Calculated properties

r2SCAN+rVV10 gives triclinic Cu(AsF6)2 (copper(II) hexafluoroarsenate) [P-1] a 50 K vibrational entropy of 32 J/(mol K), a 100 K vibrational entropy of 94 J/(mol K), a 200 K vibrational entropy of 220 J/(mol K), a 298 K vibrational entropy of 326 J/(mol K), a 600 K vibrational entropy of 550 J/(mol K) and a 1000 K vibrational entropy of 732 J/(mol K).
r²SCAN predicts that Ta2Pt3S8 [Pbam] has a 50 K vibrational entropy of 39 J/(mol K), a 100 K vibrational entropy of 110 J/(mol K), a 200 K vibrational entropy of 250 J/(mol K), a 298 K vibrational entropy of 356 J/(mol K), a 600 K vibrational entropy of 568 J/(mol K) and a 1000 K vibrational entropy of 731 J/(mol K).
r2SCAN+rVV10 predicts that monoclinic C2H4K2N8O2 [P21/c] has a 50 K vibrational entropy of 32 J/(mol K), a 100 K vibrational entropy of 97 J/(mol K), a 200 K vibrational entropy of 203 J/(mol K), a 298 K vibrational entropy of 284 J/(mol K), a 600 K vibrational entropy of 479 J/(mol K) and a 1000 K vibrational entropy of 659 J/(mol K).
r²SCAN gives tetragonal Ti5GeSb2 [I4/mcm] a 50 K vibrational entropy of 16.8 J/(mol K), a 100 K vibrational entropy of 67.2 J/(mol K), a 200 K vibrational entropy of 165.6 J/(mol K), a 298 K vibrational entropy of 236.8 J/(mol K), a 600 K vibrational entropy of 370.4 J/(mol K) and a 1000 K vibrational entropy of 471.2 J/(mol K).
r²SCAN predicts that trigonal Ba4Ir2O9 [P-3m1] has a 50 K vibrational entropy of 46 J/(mol K), a 100 K vibrational entropy of 136 J/(mol K), a 200 K vibrational entropy of 291 J/(mol K), a 298 K vibrational entropy of 406 J/(mol K), a 600 K vibrational entropy of 644 J/(mol K) and a 1000 K vibrational entropy of 828 J/(mol K).
r²SCAN predicts that rhombohedral LaZnPO [R-3m] has a 50 K vibrational entropy of 9.2 J/(mol K), a 100 K vibrational entropy of 34.0 J/(mol K), a 200 K vibrational entropy of 79.6 J/(mol K), a 298 K vibrational entropy of 113.6 J/(mol K), a 600 K vibrational entropy of 179.2 J/(mol K) and a 1000 K vibrational entropy of 229.2 J/(mol K).
r²SCAN predicts that trigonal CsTl(SO4)2 [P-3] has a 50 K vibrational entropy of 52 J/(mol K), a 100 K vibrational entropy of 118 J/(mol K), a 200 K vibrational entropy of 215 J/(mol K), a 298 K vibrational entropy of 289 J/(mol K), a 600 K vibrational entropy of 452 J/(mol K) and a 1000 K vibrational entropy of 593 J/(mol K).
r²SCAN predicts that trigonal La6Cu6O17 [P312] has a 50 K vibrational entropy of 52 J/(mol K), a 100 K vibrational entropy of 180 J/(mol K), a 200 K vibrational entropy of 444 J/(mol K), a 298 K vibrational entropy of 661 J/(mol K), a 600 K vibrational entropy of 1114 J/(mol K) and a 1000 K vibrational entropy of 1470 J/(mol K).
r2SCAN+rVV10 predicts that monoclinic BiTeSe [C2/m] has a 50 K vibrational entropy of 30.9 J/(mol K), a 100 K vibrational entropy of 67.8 J/(mol K), a 200 K vibrational entropy of 114.6 J/(mol K), a 298 K vibrational entropy of 143.4 J/(mol K), a 600 K vibrational entropy of 195.0 J/(mol K) and a 1000 K vibrational entropy of 233.1 J/(mol K).
r²SCAN gives AuGeAs [C2] a 50 K vibrational entropy of 14.1 J/(mol K), a 100 K vibrational entropy of 39.0 J/(mol K), a 200 K vibrational entropy of 79.2 J/(mol K), a 298 K vibrational entropy of 106.5 J/(mol K), a 600 K vibrational entropy of 156.9 J/(mol K) and a 1000 K vibrational entropy of 195.0 J/(mol K).
r2SCAN+rVV10 predicts that tetragonal Li2HgGeSe4 [I-42m] has a 50 K vibrational entropy of 52.8 J/(mol K), a 100 K vibrational entropy of 116.8 J/(mol K), a 200 K vibrational entropy of 216.0 J/(mol K), a 298 K vibrational entropy of 285.6 J/(mol K), a 600 K vibrational entropy of 418.4 J/(mol K) and a 1000 K vibrational entropy of 518.4 J/(mol K).
r2SCAN+rVV10 predicts that triclinic CuGaI3Br [P1] has a 50 K vibrational entropy of 64.8 J/(mol K), a 100 K vibrational entropy of 135.6 J/(mol K), a 200 K vibrational entropy of 226.2 J/(mol K), a 298 K vibrational entropy of 283.2 J/(mol K), a 600 K vibrational entropy of 386.4 J/(mol K) and a 1000 K vibrational entropy of 462.6 J/(mol K).
r2SCAN+U gives Fe3TiO6 [P1] a 50 K vibrational entropy of 6 J/(mol K), a 100 K vibrational entropy of 33 J/(mol K), a 200 K vibrational entropy of 108 J/(mol K), a 298 K vibrational entropy of 177 J/(mol K), a 600 K vibrational entropy of 327 J/(mol K) and a 1000 K vibrational entropy of 449 J/(mol K).
r²SCAN gives KIn(CO3)2 [R-3] a 50 K vibrational entropy of 17 J/(mol K), a 100 K vibrational entropy of 57 J/(mol K), a 200 K vibrational entropy of 132 J/(mol K), a 298 K vibrational entropy of 190 J/(mol K), a 600 K vibrational entropy of 318 J/(mol K) and a 1000 K vibrational entropy of 430 J/(mol K).
r²SCAN gives monoclinic MgHgO2 [C2/c] a 50 K vibrational entropy of 10.0 J/(mol K), a 100 K vibrational entropy of 28.0 J/(mol K), a 200 K vibrational entropy of 63.6 J/(mol K), a 298 K vibrational entropy of 93.2 J/(mol K), a 600 K vibrational entropy of 155.2 J/(mol K) and a 1000 K vibrational entropy of 204.4 J/(mol K).
r²SCAN predicts that orthorhombic CoB (cobalt monoboride) [Pnma] has a 50 K vibrational entropy of 0.6 J/(mol K), a 100 K vibrational entropy of 4.6 J/(mol K), a 200 K vibrational entropy of 17.2 J/(mol K), a 298 K vibrational entropy of 29.6 J/(mol K), a 600 K vibrational entropy of 58.4 J/(mol K) and a 1000 K vibrational entropy of 82.2 J/(mol K). In experiments on it, the standard entropy is 30.5 J/(mol K) (B27, 298 K).